Simulation summary

At the r2SCAN+D4 level, NaAgF2 in P63/mmc shows a unit cell volume (8 atoms) of 104.5 Å³ and a volume per atom of 13.06 Å³.